DFT results

With hybrid DFT (HSE06), we obtain for strontium manganese tin germanide (Sr₂Mn₂SnGe) (Imma, #74) (remark: not the ground state) a net magnetisation per formula unit of 9.70 Bohr magnetons.

With r2SCAN+U, we obtain for CsRb2UF6 (R3) a net magnetisation per formula unit of 3.0 Bohr magnetons.